First-principles data

Task: estimate the DFT (r2SCAN) result for monoclinic Al1 Ba3 In3 [C2/m].
Answer: closest In–Al contact distance 2.84 Å, smallest indium–indium separation d$_{min}$ 3.13 Å, closest Ba–Al contact distance 3.59 Å and closest Ba–In contact distance 3.61 Å

Q: What does r2SCAN+rVV10 give for cubic Li1 S4 V2 [F$\bar{4}$3m]?
A: The maximum on-site magnetic moment is 1.39 μ_B, the magnetization is 0.29 T and the energetic preference for ferromagnetism over the lowest-lying alternative ordering is 12 meV per magnetic atom.

Task: estimate the r2SCAN shifted to the HSE06 gap result for monoclinic Mg1 O6 Rh1 Y2 [P2$_{1}$/c].
Answer: zero-frequency electronic refractive index 2.57, electronic dielectric constant 6.61, refractive index n (λ = 589 nm) 1.35, static electronic birefringence 0.360, birefringence (λ = 589 nm) 2.286 and E$_{onset}$ (direct absorption, α = 1/μm) 1.66 eV

Q: What does DFT (r2SCAN) give for Sc3SnN2 [P63/mmc] (remark: metallic, and in good metals electrons carry most of the heat)?
A: The Wiedemann–Franz estimate of the electron thermal conductivity in PBEsol at 300 K is 57 W m-1 K-1, the Pugh ratio (K/G) is 1.39, the speed of longitudinal sound waves is 7.21 km/s, the transverse sound velocity is 4.37 km/s, the Debye velocity is 4.83 km/s, the Debye temperature is 583 K and the κ$_{min}$ is 1.5 W m-1 K-1.

Task: estimate the mTASK result for a neutral $\mathrm{Vac_{O}}$ center (3-fold site) in tetragonal As2 Hf1 Mn1 O8 [I$\bar{4}$m2] (36 atoms/cell) (remark: not the ground state).
Answer: net spin magnetisation per cell 15 μ_B and largest on-site spin moment 4.716 μ_B

Q: What does r2SCAN+rVV10 give for Al$_{2}$O$_{3}$–Ta$_{2}$O$_{5}$ glass (53 mol% Al$_{2}$O$_{3}$, 47 mol% Ta$_{2}$O$_{5}$) (remark: a learned potential made the glass)?
A: The ρ is 5.840 g/cm³, the Young's modulus is 111.022 GPa, the mean cation coordination number is 5.088, the average bond length d$_{avg}$ is 1.890 Å and the formation energy per atom (E$_{form}$) is -3.099 eV per atom.

Task: estimate the r2SCAN+rVV10 result for La4P2Br3 [P-3m1].
Answer: atomic volume 30 Å³ per atom

Task: estimate the DFT (r2SCAN) result for orthorhombic N1 Sc2 Zn1 [Cmcm].
Answer: (ρλ)_max (worst transport axis) 89.5 ×10⁻¹⁶ Ω m²